| Formula | Symmetry | Theory | Result |
|---|---|---|---|
| CaIn6Ni4 | I-42m, No. 121 | r2SCAN meta-GGA | unit cell volume 422.6 Å³; number of atoms in the cell 22 |
| AlNaS4Sn | I-4, No. 82 | r2SCAN meta-GGA | unit cell volume 359.4 Å³; number of formula units Z 2 |
| CrN2Nb | P3m1, No. 156 | DFT (PBEsol) | unit cell volume (Z = 1) 45.60 Å³ |
| Zr4N3 | Cmmm | r2SCAN meta-GGA | unit cell volume 193.8 Å³; number of formula units Z 2; volume per atom 13.84 Å³ |
| Cd2HgSe3 | I-4m2, No. 119 | DFT (PBEsol) | unit cell volume 340.5 Å³; number of formula units Z 2 |
| AlBe6H24LiMg4 | Cm, No. 8 | r2SCAN meta-GGA | unit cell volume 748.1 Å³; number of formula units Z 2 |
| CoFe3 | P4/mmm | MEAM (force field) | unit cell volume 46.65 Å³; number of atoms in the cell 4 |
| As2Ba2OSr2 | I4/mmm, No. 139 | r2SCAN meta-GGA | unit cell volume (Z = 2) 415.9 Å³ |
| AgAu2Zn4 | C2/m, No. 12 | PET-OMat-S (machine-learned potential) | unit cell volume 242.6 Å³; number of atoms in the cell 14 |
| CaTaO2N (calcium tantalum oxynitride) | P-1, No. 2 | HSE06 hybrid DFT | unit cell volume (10 atoms) 131.6 Å³ |
| Al2NiTi | Cmcm, No. 63 | N12 | unit cell volume (Z = 4) 228.9 Å³; volume per atom 14.31 Å³ |
| Al9GeMn3 | P63/mmc, No. 194 | r2SCAN meta-GGA | unit cell volume (Z = 2) 381.7 Å³ |